r2SCAN run on ScNiSn [Pnma] finished: modulus of rigidity = 43.4 GPa, Young's modulus of elasticity = 115 GPa, lateral contraction ratio ν = 0.32, ρ_calc = 6.84 g/cm^3, modulus of hydrostatic compression = 107 GPa, A^U = 0.48